Computed values

[r2SCAN+rVV10] MoO2F [P4/mmm]: plasma frequency ωp along b = 5.49 eV, c-axis plasma frequency = 0.22 eV, free-carrier plasma frequency along the direction where it is highest = 5.49 eV